First-principles data

At the PET-OMat-S (machine-learned potential) level, RuIrCuZn (space group F$\bar{4}$3m, No. 216) shows a volume of the unit cell of 220.4 Å³ and a number of formula units Z of 4.

At the PBEsol level, zincblende indium mononitride shows a volume of the unit cell (Z = 4) of 124.2 Å³.

According to HSE06, Al$_{2}$AsSb (space group Fdd2, No. 43) has a unit cell volume (32 atoms) of 829.0 Å³ and a volume per atom of 25.91 Å³.

At the r2SCAN+U+rVV10 level, TiGe$_{6}$NbMoF$_{24}$ (space group P$\bar{1}$, No. 2) shows a unit cell volume (66 atoms) of 953.7 Å³.

According to rev-vdW-DF2, TaMo$_{2}$Se$_{6}$ (space group Cm, No. 8) has a unit cell volume (Z = 2) of 374.0 Å³ and a volume per atom of 20.78 Å³.

At the r2SCAN level, alpha-ThSi2-type lanthanum digermanide (space group I4$_{1}$/amd, No. 141) shows a unit-cell volume (Z = 4) of 289.3 Å³.

At the r2SCAN level, Mg4Bi2O (space group I4/mmm) shows a volume of the unit cell (Z = 2) of 284.1 Å³ and a volume per atom of 20.29 Å³.

At the MACE-MPA-0 (machine-learned potential) level, TiGe$_{2}$O$_{6}$ (space group C2, No. 5) shows a volume of the conventional unit cell (Z = 2) of 294.0 Å³.

According to r2SCAN, SrAuP (space group P6$_{3}$/mmc, No. 194) has a unit cell volume of 139.0 Å³, a number of formula units Z of 2 and a volume per atom of 23.17 Å³.

At the SevenNet-0 (machine-learned potential) level, TaNb4VC3 (space group Cm) shows a unit cell volume of 250.6 Å³ and a number of atoms in the cell of 18.

At the PBEsol level, ScHfIr$_{2}$ (space group P4/mmm, No. 123) shows a unit cell volume of 66.77 Å³, a number of formula units Z of 1 and a volume per atom of 16.69 Å³.

At the PBEsol level, Ga2AlAs3 (space group P3m1) shows a unit cell volume of 138.0 Å³, a number of atoms in the cell of 6 and a volume per atom of 23.01 Å³.